Simulation summary

compound; symmetry; theory; result
Be2Sn2P3As; C2; r2SCAN; lowest optical phonon at the zone centre (negative if imaginary) 99.19 cm⁻¹
intermetallic Ti4MoBi; C2/m; r2SCAN; "states at the Fermi level per eV per atom of its element (Ti 3d) 0.55; states at the Fermi level per eV per atom of its element (Mo 4d) 0.50; states at the Fermi level per eV per atom of its element (Bi 6s) 0.019; states at the Fermi level per eV per atom of its element (Bi 6p) 0.12"